Simulation summary

K4CdBi2 in R-3m by r2SCAN+rVV10 → net magnetic moment μ 0.0 μB per atom